Computed values

formula  method  photon energy at which the interband ε2 reaches 1 for the best-conducting or the mean polarization [eV]  lowest plasmon resonance energy (max-conductivity or avg. polarization) [eV]
tetragonal WSi2  r2SCAN, for the best-conducting or the mean polarisation  1.04  0.57